Calculated properties

In9YCa2 (P4/mmm) / r2SCAN meta-GGA / ρλ figure of merit along the worst transport axis 13.3 ×10⁻¹⁶ Ω m²
Sn12YSr3 (P4/mmm) / r2SCAN meta-GGA / ρλ figure of merit along the worst transport axis 18.6 ×10⁻¹⁶ Ω m²
NiPrSi2 (Cmcm) / r2SCAN meta-GGA / ρλ figure of merit along the worst transport axis 22.4 ×10⁻¹⁶ Ω m²
AgPt6B3 (Cm) / r2SCAN meta-GGA / ρλ figure of merit along the worst transport axis 28.7 ×10⁻¹⁶ Ω m²
AlCo2ScC (Cmcm) / r2SCAN meta-GGA / ρλ figure of merit along the worst transport axis 21.2 ×10⁻¹⁶ Ω m²
Ni9TiGe2 (P4/mmm) / r2SCAN meta-GGA / ρλ figure of merit along the worst transport axis 27.7 ×10⁻¹⁶ Ω m²
Ir2GeSb (Pmc21) / r2SCAN meta-GGA / ρλ figure of merit along the worst transport axis 57.2 ×10⁻¹⁶ Ω m²
Au2MgSr2 (Immm) / r2SCAN meta-GGA / ρλ figure of merit along the worst transport axis 22.3 ×10⁻¹⁶ Ω m²
B11 ZrAg (P4/nmm) / r2SCAN meta-GGA / ρλ figure of merit along the worst transport axis 26.1 ×10⁻¹⁶ Ω m²
GaFeGe (Fddd) / r2SCAN meta-GGA / ρλ figure of merit along the worst transport axis 37.9 ×10⁻¹⁶ Ω m²
Au5Cu6Mn (Immm) / r2SCAN meta-GGA / ρλ figure of merit along the worst transport axis 10.7 ×10⁻¹⁶ Ω m² / transport spin polarization Pt 40 %
Ni5Y2Ge3 (Cmc21) / r2SCAN meta-GGA / ρλ figure of merit along the worst transport axis 29.3 ×10⁻¹⁶ Ω m²